Task: estimate the BLYP result for YHfPtPd [F-43m].
Answer: volume of the conventional unit cell (Z = 4) 328.4 Å³